Computed values

RbAg₂AuS₂ (space group C2/m, no. 12), under biaxial strain of +1.6% in the (010) plane / DD-RSH-CAM+SOC / calculated smallest valence-to-conduction band gap at the same k-point 3.693 eV
BaCl2·2H2O (space group P21/c), holes / HSE06+SOC (remark: The holes are so heavy that they may hop rather than move in bands, which the calculation assumes) / thermoelectric power (TEP) at 600 K with doping of 1e+18 per cubic centimetre 772 μV K⁻¹ / thermoelectric power (TEP) at 600 K with doping of 1e+19 per cubic centimetre 573 μV K⁻¹ / thermoelectric power (TEP) at 600 K with doping of 1e+20 per cubic centimetre 376 μV K⁻¹ / thermoelectric power (TEP) at 600 K with doping of 1e+21 per cubic centimetre 186 μV K⁻¹
Sr₃YMg₄(101) slab (space group P4/mmm, no. 123), outermost layer a half-occupied layer of Y, subsurface Mg / r2SCAN meta-GGA / displacement of surface yttrium atoms away from the middle of the slab -0.44 angstrom
Li3GeF7 (space group Cm) / r2SCAN meta-GGA / Ge 4s electron count per atom (filled states) 0.5 / barycentre of the filled part of the Ge 4s band referenced to the valence band edge Ev -7.36 eV / Ge 4p electron count per atom (filled states) 0.7 / barycentre of the filled part of the Ge 4p band referenced to the valence band edge Ev -4.63 eV / F 2p electron count per atom (filled states) 5.7 / barycentre of the filled part of the F 2p band referenced to the valence band edge Ev -2.24 eV
Hg₄Sn₃ (space group R-3m, no. 166) / r2SCAN meta-GGA / net magnetization 0.00 μB per atom
σ-Ta₂Al (space group P4₂/mnm, no. 136) / SCAN / ΔHf -0.27 eV per atom [measured: formation enthalpy = -34.2 kJ/mol (298 K, Knudsen effusion mass spectrometry)]
MgIn2SnO6 (space group R3), holes / r2SCAN+SOC / thermoelectric power (TEP) at room temperature with doping of 1e+18 per cubic centimetre 760 μV K⁻¹ / thermoelectric power (TEP) at room temperature with doping of 1e+19 per cubic centimetre 561 μV K⁻¹ / thermoelectric power (TEP) at room temperature with doping of 1e+20 per cubic centimetre 363 μV K⁻¹ / thermoelectric power (TEP) at room temperature with doping of 1e+21 per cubic centimetre 170 μV K⁻¹
Mg₃ZrRh₂ (space group Amm2, no. 38) / r2SCAN meta-GGA / average interband contribution to Im(ε) in the 800–2500 nm range 44
Be₂SnGeP₄ (space group I-4, no. 82), aluminum replacing beryllium, 2c site (0, 0.5, 0.25) / r2SCAN with HSE06 band edges (remark: further charges may be stable) / transition level ε(+/0) measured from the VBM 1.59 eV / donor ionization energy (+/0) 0.04 eV
Cd₄Hg₃ZnS₈ (space group Pm, no. 6), neutral sulfur vacancy (site 7 of 8), 32-atom cell, μi = μi(pure element) / r2SCAN meta-GGA / defect formation energy 2.97 eV
Ca₂La₂IrRu₃Sn₄ (space group Fmm2, no. 42) / r2SCAN meta-GGA / mean density of states in a window of roughly ±0.4 eV centred on EF 0.555 states/eV per atom / highest phonon frequency at q = 0 for the cell used in the calculation 218.2 cm⁻¹ / mixing energy relative to CaLaRu₂Sn₂ and CaLaIr₂Sn₂ in the P4mm structure -4.750 meV/atom
Cr₅O₁₂ (space group Pbcn, no. 60) / r2SCAN+U / first-order pressure coefficient of the electronic gap -31.2 meV/GPa / calculated volume deformation potential of the band gap aV 2.10 eV / calculated logarithmic volume derivative of the minimum direct bandgap 2.10 eV / normalized volume derivative of the magnetic moment, (V/M)(dM/dV) 0.10 / bulk modulus −V(∂P/∂V) 67.4 GPa